Calculated properties

compound & space group & system & method & result \\
\hline
InGa7As8 & F-43m & (110) surface, ending in Ga4As4 over InGa3As4, from the bulk band edges & HSE06 & VBM depth below vacuum 5.3 eV \\
orthorhombic ScInO$_{3}$ & Pnma, No. 62 & - & r²SCAN & mean atomic volume 12 Å3/atom \\